Simulation summary

compound; symmetry; case; functional; result
MgHfIrZn; F-43m; Mössbauer signal from 193Ir nuclei; r2SCAN meta-GGA; "isomer shift against Ir metal (Ir) 1.59 mm/s; quadrupole splitting (Ir) 0.00 mm/s"
Mg₄IrPd₃; P4/mmm; Mössbauer signal from 193Ir nuclei; r2SCAN meta-GGA; isomer shift against Ir metal (Ir) -0.33 mm/s
La3IrAg; Pnma; 193Ir Mössbauer spectrum; r2SCAN meta-GGA; isomer shift against Ir metal (Ir) 3.32 mm/s
Y₇Ir₂Te₂; Imm2; Mössbauer signal from 193Ir nuclei; r2SCAN meta-GGA; isomer shift against Ir metal (Ir) 2.36 mm/s
La₂Rh₃IrSn₄; P-4m2; Mössbauer signal from 193Ir nuclei; r2SCAN meta-GGA; isomer shift against Ir metal (Ir) -0.54 mm/s
ThIrIn₅; P4/mmm; Mössbauer signal from 193Ir nuclei; r2SCAN meta-GGA; isomer shift against Ir metal (Ir) -0.77 mm/s
Mg₆IrBi₂; P-62m; Mössbauer signal from 193Ir nuclei; r2SCAN meta-GGA; isomer shift against Ir metal (Ir) 0.74 mm/s
HfIr₄Zn₂Ga; P4/mmm; Mössbauer signal from 193Ir nuclei; r2SCAN meta-GGA; isomer shift against Ir metal (Ir) -0.65 mm/s
Ba₂MnIrO₆; Fm-3m; Mössbauer signal from 193Ir nuclei; r2SCAN meta-GGA; "isomer shift against Ir metal (Ir) 0.59 mm/s; quadrupole splitting (Ir) 0.00 mm/s"
Y₂IrCu₂; C2/c; Mössbauer signal from 193Ir nuclei; r2SCAN meta-GGA; isomer shift against Ir metal (Ir) 1.79 mm/s
NaCaIrH₆; F-43m; Mössbauer signal from 193Ir nuclei; r2SCAN meta-GGA; "isomer shift against Ir metal (Ir) 0.50 mm/s; quadrupole splitting (Ir) 0.00 mm/s"
WRu2Ir; Cmcm; 193Ir Mössbauer spectrum; r2SCAN meta-GGA; isomer shift against Ir metal (Ir) 1.12 mm/s
RuIrB₂; P-6m2; Mössbauer signal from 193Ir nuclei; r2SCAN meta-GGA; isomer shift against Ir metal (Ir) -0.30 mm/s
Mg₄RhIrIn₂; P-6m2; Mössbauer signal from 193Ir nuclei; r2SCAN meta-GGA; isomer shift against Ir metal (Ir) 0.28 mm/s
K2IrCl5·H2O; Pnma; 193Ir Mössbauer spectrum; r2SCAN meta-GGA; isomer shift against Ir metal (Ir) -2.07 mm/s
Rb2Na2IrO4; P21/c; 193Ir Mössbauer spectrum; r2SCAN meta-GGA; isomer shift against Ir metal (Ir) 1.79 mm/s
Y2MnIr3; R-3m; 193Ir Mössbauer spectrum; r2SCAN meta-GGA; isomer shift against Ir metal (Ir) 1.13 mm/s
Th₂IrBr₂; R-3m; Mössbauer signal from 193Ir nuclei; r²SCAN+rVV10; isomer shift against Ir metal (Ir) 4.02 mm/s
Sc₂RhIrGa₄; Amm2; Mössbauer signal from 193Ir nuclei; r2SCAN meta-GGA; isomer shift against Ir metal (Ir) 0.54 mm/s
Fe3Ni3Ir2; Immm; 193Ir Mössbauer spectrum; r2SCAN meta-GGA; isomer shift against Ir metal (Ir) 0.79 mm/s
Zr₆IrGa₂; P-62m; Mössbauer signal from 193Ir nuclei; r2SCAN meta-GGA; isomer shift against Ir metal (Ir) 2.71 mm/s
La₈Co₃Ir₂; C2/m; Mössbauer signal from 193Ir nuclei; r2SCAN meta-GGA; isomer shift against Ir metal (Ir) 3.45 mm/s
Lu₆IrO₁₂; R-3; Mössbauer signal from 193Ir nuclei; r2SCAN meta-GGA; isomer shift against Ir metal (Ir) 0.80 mm/s
AuIrS₂; C2/c; Mössbauer signal from 193Ir nuclei; r2SCAN meta-GGA; isomer shift against Ir metal (Ir) -0.48 mm/s